crystal  space group  system  functional  remark  result  observed
trifluorosulfonium tetrafluoroborate ((SF3)(BF4))  P213, cubic  -  r2SCAN+rVV10  -  E_form -2.35 eV per atom  (SF3)(BF4) (phase not stated): formation enthalpy -2025 kJ/mol (298 K)
Cu4NiPd3  Immm, orthorhombic  -  r2SCAN with spin–orbit coupling  -  spin-only magnetisation 0.09 T  -
TaW3S8  P-6m2  -  GFN1-xTB (tight binding)  doubtful: it relaxed to a cell whose proportions differ from the given one's by over 8%  C33 86.19 GPa; C44 7.43 GPa; polycrystalline Poisson's ratio ν (Hill average) 0.293  -
79TiO2–21HfO2 glass (mol%)  -  -  r2SCAN with HSE06's shift  a learned potential made the glass  calculated optical gap E_opt from Tauc extrapolation 4.09 eV; n at 633 nm 2.366  -
Cs2Ba2AsSb  P4mm  -  LDA  -  harmonic average of the effective mass of holes over crystal directions 0.788 m₀  -
AlLa2Rh2Si  P4mm, tetragonal  -  AM05  -  E_form -0.85 eV per atom  -
TiPd3Al  Cmcm  -  r2SCAN  -  44 component of the elastic stiffness tensor in Voigt notation 74.2 GPa; 55 component of the elastic stiffness tensor in Voigt notation 5.4 GPa; 66 component of the elastic stiffness tensor in Voigt notation 71.3 GPa  -
C7H3ClN2O2  P-1, triclinic  +1.6% uniaxial strain along [010]  r2SCAN+D3(BJ)  -  calculated minimum vertical band gap 2.892 eV  -
B4BiHf2O12Tl  P-1, triclinic  -  r2SCAN  -  total magnetic moment per atom 0.00 μ_B/atom  -
K8Na3Tl13(0001) slab  R-3m, rhombohedral  top layer 3 Tl, then K  r2SCAN  -  work function φ 2.89 eV  -
Cu2MgSnS4  Pm  -  r2SCAN+rVV10  -  total magnetic moment per atom 0.00 μ_B/atom  -
mullite-type Al8B4O18  -  -  r2SCAN  -  closest B–O contact distance 1.36 Å; closest Al–O contact distance 1.72 Å  -
FeLa4Sb2Se10  Pbcm, orthorhombic  -  HSE06  -  calculated band gap 1.74 eV  -
C24H30B2N2O2  P-1, triclinic  -  r2SCAN+rVV10  -  energy above the ground-state hull 169 meV/atom; cohesive energy of the solid 4.90 eV per atom; density 1.35 g/cc  -
BaP2Sc2  P-3m1, trigonal  -  r2SCAN+rVV10  -  mean Bader atomic volume of barium 28.8 Å^3; mean Bader atomic volume of scandium 13.4 Å^3; mean Bader atomic volume of phosphorus 36.5 Å^3  -
titanium niobate (TiNb2O7)  Cm, monoclinic  holes  r2SCAN with spin–orbit coupling  The holes are so heavy that they may hop rather than move in bands, which the calculation assumes  maximum power factor per unit relaxation time (PF/τ) at 300 K 3.3 ×10¹⁰ W/(m K² s); maximum power factor per unit relaxation time (PF/τ) at 600 K 4.1 ×10¹⁰ W/(m K² s); maximum power factor per unit relaxation time (PF/τ) at 900 K 4.9 ×10¹⁰ W/(m K² s)  -
CuF8In2  C2/m, monoclinic  -  r2SCAN shifted to the HSE06 gap  -  refractive index extrapolated to infinite wavelength 1.50; high-frequency dielectric constant 2.24; n(589 nm) 1.51; optical birefringence (λ → ∞) 0.029; birefringence value (Δn) at λ = 589 nm 0.030; Abbe number 76  -
ZnRu(NH3)4(NO)(OH)Cl4  Cmc21  -  HSE06  -  calculated band gap 4.36 eV  -
CdCs2O4Zr  I-4, tetragonal  -  r2SCAN  -  highest phonon frequency at q = 0 for the cell used in the calculation 744.0 cm-1  -
LiNbO3-type lithium metatantalate  -  Zr at the Li position (ZrLi), in the growth that favours it most  r2SCAN with HSE06 band edges  -  ΔE_f(q = +3) with the Fermi energy at the VBM -11.64 eV; ΔE_f(q = +1) with the Fermi energy at the VBM -2.03 eV  -
Mn2Rh3Ir3  Pmmm  -  r2SCAN with spin–orbit coupling  -  Mn orbital magnetic moment (spin quantization axis along b) 0.053 μB  -
Ca2CuNi3Sb4  P-4m2, tetragonal  -  r2SCAN  -  main component V_zz of the EFG tensor at Ca 0.78 ×10²¹ V/m²; asymmetry parameter η of the Ca EFG tensor 0.42; abs(C_Q) for Ca 0.766 MHz; maximum calcium nuclear quadrupole resonance (NQR) frequency 0.161 MHz; main component V_zz of the EFG tensor at Cu -0.34 ×10²¹ V/m²; asymmetry parameter η of the Cu EFG tensor 0.00  -
HfRu2Ta  P4/mmm, tetragonal  -  r2SCAN  -  mean Bader atomic volume of hafnium 12.7 Å^3; mean Bader atomic volume of tantalum 13.7 Å^3; mean Bader atomic volume of ruthenium 19.3 Å^3  -
C20H12Cd3N14S6  P-1, triclinic  -  r2SCAN+rVV10  -  number of electrons in occupied 1s states per H atom 0.7; DOS-weighted average of E − E_VBM over occupied H 1s states -6.44 eV; number of electrons in occupied 3p states per S atom 4.3; DOS-weighted average of E − E_VBM over occupied S 3p states -1.92 eV  -